[WC] W₃N (P6₃22): unit cell volume (Z = 2) = 105.7 Å³
[DFT (r2SCAN)] RbO3I (R3m): unit cell volume (hexagonal axes) = 278.5 Å³, number of formula units Z = 3